According to SG4, C2 Nb4 S1 Zn1 (P-6m2) has a volume of the conventional unit cell of 109.9 Å³ and a number of formula units Z of 1. According to r2SCAN, Bi1 Mn1 O3 (Pnma) has a unit cell volume of 237.4 Å³ and a number of formula units Z of 4. At the MACE-MPA-0 (machine-learned potential) level, Al1 Mn6 Pt1 (Pm-3) shows a unit cell volume (8 atoms) of 101.0 Å³. According to r2SCAN+U+rVV10, Fe1 Hg1 O3 (P2_1/m) has a volume of the conventional unit cell (Z = 2) of 136.9 Å³ and a volume per atom of 13.69 Å³. According to PBEsol, Ta4NbC5 (P-6m2) has a volume of the conventional unit cell of 113.2 Å³ and a number of formula units Z of 1. According to r2SCAN, As2 Ge2 Ir6 Si2 Sr2 Tl1 (I4/mmm) has a unit cell volume (30 atoms) of 588.6 Å³. According to r2SCAN, Ag1 Cu3 Ge4 Sr2 (P-4m2) has a unit cell volume of 191.8 Å³, a number of atoms in the cell of 10 and a volume per atom of 19.18 Å³. According to r2SCAN, SrSc2O4 (Pnma) has a unit cell volume of 348.9 Å³ and a number of atoms in the cell of 28. According to HSE06, Cd3 Se2 Te3 Zn2 (R3m) has a volume of the conventional unit cell (hexagonal axes) of 905.9 Å³, a number of formula units Z of 3 and a volume per atom of 30.20 Å³. According to r2SCAN, Al1 Ni1 Zn1 (Pmmm) has a conventional cell volume of 44.29 Å³, a number of atoms in the cell of 3 and a volume per atom of 14.76 Å³. At the PBEsol level, Ba1 Mg2 O8 P2 (P-3) shows a volume of the unit cell of 197.9 Å³ and a number of formula units Z of 1. According to HISS+SOC, Ni1 Y1 Zr2 (P4mm) has a volume of the unit cell (4 atoms) of 87.97 Å³. At the HSE06 level, Ti2InN (R-3m) shows a volume of the unit cell (hexagonal axes) of 169.6 Å³ and a number of atoms in the cell of 12. According to PBE, Cu3 O2 Se1 (P-6m2) has a volume of the conventional unit cell (12 atoms) of 171.7 Å³ and a volume per atom of 14.31 Å³. According to PET-OMat-S (machine-learned potential), B19 WIr (Pmma) has a unit-cell volume of 60.75 Å³ and a number of atoms in the cell of 4. At the PBEsol level, Zn2HgSbI3 (Pm) shows a cell volume (Z = 1) of 257.1 Å³.